Compound	Symmetry	Method	Volume of the unit cell [Å³]	Number of formula units Z
SnSiO4	C2	PBEsol	428.1	4